| crystal | space group | method | remark | magnetic moment [μB per formula unit] |
|---|---|---|---|---|
| TaTi₂MoCN₃ | P3m1, #156 | r²SCAN | another spin order may be lower | 1.63 |
| TiVO₄ | I4̄m2, #119 | GGA-PBE | - | 0.99 |